DFT results

AcCoO3 (R-3c) (no spin) was studied in r2SCAN+U, where its crystal density equals 9.57 g cm⁻³.
β-bismuth monoiodide (C2/m) was studied in r2SCAN+D3, where its crystal density equals 6.82 g cm⁻³ and its signed distance to the hull of all other phases (positive above) equals 13 meV atom⁻¹.